F-43m AlP(110) on Fdd2 Au2O3(010) was studied in r2SCAN+rVV10 with HSE06 band edges, where its hole barrier from AlP into Au2O3 equals 1.17 eV and its electron barrier from Au2O3 into AlP equals 0.939 eV. Within HSE06, LiBa4Bi3O12 (Im-3m) is found to have a calculated band-gap energy of 1.93 eV.